SevenNet-l3i5 (machine-learned potential) gives W4Re3MoSn4 (Amm2) a cell volume V of 459.9 Å³ and a number of formula units Z of 2.

r2SCAN+rVV10 gives AsBa3N (P63/mmc) a cell volume V (10 atoms) of 298.0 Å³ and a volume per atom of 29.80 Å³.

r²SCAN gives LiNSr2Te (P4/mmm) a cell volume V (Z = 1) of 119.4 Å³.

PBE gives CHfNNb (P4/mmm) a cell volume V (4 atoms) of 45.69 Å³.

PBEsol gives PdPtS2 (I4122) a cell volume V (16 atoms) of 293.4 Å³.

r2SCAN+rVV10 gives BiInTe (Pbam) a cell volume V of 836.4 Å³ and a number of formula units Z of 8.

r²SCAN predicts that Ga3Ho (R-3m) has a cell volume V (hexagonal axes, 60 atoms) of 1121 Å³ and a volume per atom of 18.69 Å³.

optPBE-vdW predicts that AuPY (P-6m2) has a cell volume V of 61.14 Å³, a number of formula units Z of 1 and a volume per atom of 20.38 Å³.

HSE06 predicts that Al2Pd (Fm-3m) has a cell volume V of 205.6 Å³ and a number of formula units Z of 4.

PBEsol predicts that rock-salt yttrium monosulfide has a cell volume V of 162.7 Å³ and a number of formula units Z of 4.

r2SCAN+SOC predicts that PbPt2Si2 (P63/mmc) has a cell volume V (10 atoms) of 184.7 Å³.

PBEsol predicts that GeN2OSi (Cm) has a cell volume V of 129.1 Å³ and a number of formula units Z of 2.

HSE06 gives CdO6TeTi (P312) a cell volume V (Z = 1) of 111.2 Å³.

optB88-vdW gives ScSbSe (I4/mmm) a cell volume V of 285.8 Å³ and a number of atoms in the cell of 12.

r²SCAN predicts that Cu2MnSiTe4 (Pmn21) has a cell volume V (Z = 2) of 436.5 Å³.

optPBE-vdW predicts that Au2Ge2Sr (I4/mmm) has a cell volume V (10 atoms) of 231.5 Å³.

PET-OMat-S (machine-learned potential) predicts that In5AlAs6 (Immm) has a cell volume V (Z = 2) of 587.7 Å³.

PBEsol predicts that CdIrSrZn (Cm) has a cell volume V (Z = 2) of 189.7 Å³.

PET-MAD-S 1.6 (machine-learned potential) predicts that MgTe4Zn3 (P63mc) has a cell volume V (16 atoms) of 476.2 Å³.

r²SCAN gives GeNi2Pt (Cmcm) a cell volume V (Z = 4) of 205.9 Å³.

PBEsol predicts that MgPb2S2Se (I4/mmm) has a cell volume V (Z = 2) of 289.1 Å³ and a volume per atom of 24.09 Å³.

GFN1-xTB (tight binding) predicts that AlB5N4P2 (Cm) has a cell volume V (Z = 2) of 292.5 Å³.

r2SCAN+rVV10 predicts that MnS6Ti2 (P-3m1) has a cell volume V of 170.3 Å³ and a number of atoms in the cell of 9.

PBEsol gives MgSe4SnSr (Fdd2) a cell volume V (Z = 32) of 6288 Å³ and a volume per atom of 28.07 Å³.